Ge/AlAs0.6875P0.3125 on Ge(110)
functional: HSE06 + SOC
remark: this method failed a lab check: barrier for electrons
conduction-band offset (AlAs0.6875P0.3125 minus Ge): -0.090 eV

In0.375Ga0.625As0.9375Sb0.0625/Ga0.4375In0.5625As heterojunction (substrate: InP(110))
functional: HSE06 + SOC
conduction-band offset (Ga0.4375In0.5625As minus In0.375Ga0.625As0.9375Sb0.0625): -0.005 eV
valence-band offset (In0.375Ga0.625As0.9375Sb0.0625 minus Ga0.4375In0.5625As): 0.092 eV
computed energy gap of In0.375Ga0.625As0.9375Sb0.0625: 0.522 eV
computed energy gap of Ga0.4375In0.5625As: 0.608 eV

Zn0.125Mg0.875S0.875Se0.125/Sn0.0625Ge0.9375 heterojunction (substrate: GaAs(110))
functional: HSE06 + SOC
remark: this method failed a lab check: barrier for electrons
conduction-band offset (Sn0.0625Ge0.9375 minus Zn0.125Mg0.875S0.875Se0.125): -0.436 eV

In0.5625Al0.4375As0.25P0.75/GaAs heterojunction (substrate: GaAs(001))
functional: HSE06 + SOC
conduction-band offset (GaAs minus In0.5625Al0.4375As0.25P0.75): -0.240 eV
valence-band offset (In0.5625Al0.4375As0.25P0.75 minus GaAs): -0.505 eV
computed energy gap of In0.5625Al0.4375As0.25P0.75: 2.049 eV
computed energy gap of GaAs: 1.304 eV

Al0.625Ga0.375As0.9375Sb0.0625/Ge heterojunction (substrate: Ge(110))
functional: HSE06 + SOC
remark: this method failed a lab check: barrier for electrons
conduction-band offset (Ge minus Al0.625Ga0.375As0.9375Sb0.0625): -0.182 eV

Ga0.625In0.375As/Ga0.5Al0.5As heterojunction (substrate: In0.125Al0.875As(001))
functional: HSE06 + SOC
conduction-band offset (Ga0.5Al0.5As minus Ga0.625In0.375As): 0.730 eV
valence-band offset (Ga0.625In0.375As minus Ga0.5Al0.5As): 0.348 eV
computed energy gap of Ga0.625In0.375As: 0.788 eV
computed energy gap of Ga0.5Al0.5As: 1.87 eV

Sn0.125Ge0.875/Sn0.09375Si0.90625 heterojunction (substrate: Si0.5Ge0.5(001))
functional: HSE06 + SOC
conduction-band offset (Sn0.09375Si0.90625 minus Sn0.125Ge0.875): -0.357 eV
valence-band offset (Sn0.125Ge0.875 minus Sn0.09375Si0.90625): 0.903 eV
computed energy gap of Sn0.09375Si0.90625: 0.839 eV

Al0.625Ga0.375As0.3125P0.6875/Ga0.375Al0.625As heterojunction (substrate: AlAs0.125P0.875(001))
functional: HSE06 + SOC
conduction-band offset (Ga0.375Al0.625As minus Al0.625Ga0.375As0.3125P0.6875): 0.085 eV
valence-band offset (Al0.625Ga0.375As0.3125P0.6875 minus Ga0.375Al0.625As): -0.443 eV
computed energy gap of Al0.625Ga0.375As0.3125P0.6875: 2.044 eV
computed energy gap of Ga0.375Al0.625As: 1.686 eV

Al0.875In0.125P/Al0.3125In0.6875P heterojunction (substrate: GaAs(001))
functional: HSE06 + SOC
conduction-band offset (Al0.3125In0.6875P minus Al0.875In0.125P): 0.446 eV
valence-band offset (Al0.875In0.125P minus Al0.3125In0.6875P): -0.258 eV
computed energy gap of Al0.875In0.125P: 1.949 eV
computed energy gap of Al0.3125In0.6875P: 2.137 eV

β-Al0.5In0.25Ga1.25O3/β-Al0.75In0.5Ga0.75O3 heterojunction (substrate: β-Al0.75In0.5Ga0.75O3(−201))
functional: a dielectric-dependent hybrid + SOC
conduction-band offset (β-Al0.75In0.5Ga0.75O3 minus β-Al0.5In0.25Ga1.25O3): 0.026 eV
computed energy gap of β-Al0.5In0.25Ga1.25O3: 5.001 eV
computed energy gap of β-Al0.75In0.5Ga0.75O3: 4.957 eV

Cd0.875Mg0.125S0.625Te0.375/Hg0.5625Cd0.4375S0.75Te0.25 heterojunction (substrate: GaSb(110))
functional: HSE06 + SOC
conduction-band offset (Hg0.5625Cd0.4375S0.75Te0.25 minus Cd0.875Mg0.125S0.625Te0.375): -0.800 eV
valence-band offset (Cd0.875Mg0.125S0.625Te0.375 minus Hg0.5625Cd0.4375S0.75Te0.25): -0.012 eV
computed energy gap of Cd0.875Mg0.125S0.625Te0.375: 1.384 eV
computed energy gap of Hg0.5625Cd0.4375S0.75Te0.25: 0.573 eV

Si0.0625Ge0.9375/Si0.15625Ge0.84375 on Si(001)
functional: HSE06 + SOC
conduction-band offset (Si0.15625Ge0.84375 minus Si0.0625Ge0.9375): -0.0458 eV
valence-band offset (Si0.0625Ge0.9375 minus Si0.15625Ge0.84375): 0.0993 eV
computed energy gap of Si0.0625Ge0.9375: 0.498 eV
computed energy gap of Si0.15625Ge0.84375: 0.552 eV

Ga0.625Al0.375As/GaP0.3125As0.6875 heterojunction (substrate: GaAs(001))
functional: HSE06 + SOC
conduction-band offset (GaP0.3125As0.6875 minus Ga0.625Al0.375As): -0.129 eV
valence-band offset (Ga0.625Al0.375As minus GaP0.3125As0.6875): -0.133 eV
computed energy gap of Ga0.625Al0.375As: 1.812 eV
computed energy gap of GaP0.3125As0.6875: 1.550 eV

In0.1875Al0.5Ga0.3125As/Al0.8125Ga0.1875As on GaAs(001)
functional: HSE06 + SOC
conduction-band offset (Al0.8125Ga0.1875As minus In0.1875Al0.5Ga0.3125As): -0.060 eV
valence-band offset (In0.1875Al0.5Ga0.3125As minus Al0.8125Ga0.1875As): 0.252 eV
computed energy gap of In0.1875Al0.5Ga0.3125As: 1.775 eV
computed energy gap of Al0.8125Ga0.1875As: 1.967 eV

AlSb0.125As0.875/Al0.5In0.5As heterojunction (substrate: InP(001))
functional: HSE06 + SOC
conduction-band offset (Al0.5In0.5As minus AlSb0.125As0.875): -0.151 eV
valence-band offset (AlSb0.125As0.875 minus Al0.5In0.5As): 0.044 eV
computed energy gap of AlSb0.125As0.875: 1.537 eV
computed energy gap of Al0.5In0.5As: 1.429 eV

β-AlGa0.75In0.25O3/β-Al1.25In0.5Ga0.25O3 heterojunction (substrate: β-Al1.25In0.5Ga0.25O3(001))
functional: a dielectric-dependent hybrid + SOC
conduction-band offset (β-Al1.25In0.5Ga0.25O3 minus β-AlGa0.75In0.25O3): -0.100 eV
computed energy gap of β-AlGa0.75In0.25O3: 5.645 eV
computed energy gap of β-Al1.25In0.5Ga0.25O3: 5.581 eV